First-principles data

amorphous Hf52Sr19Si18Zr11 oxide / r²SCAN+rVV10 (remark: a learned potential made the glass) / harmonic c_V at 100 K 0.147 kJ/(kg K) / harmonic c_V at 150 K 0.215 kJ/(kg K) / harmonic c_V at 200 K 0.267 kJ/(kg K) / harmonic c_V at 250 K 0.307 kJ/(kg K) / harmonic c_V at 300 K 0.337 kJ/(kg K) / harmonic c_V at 400 K 0.377 kJ/(kg K)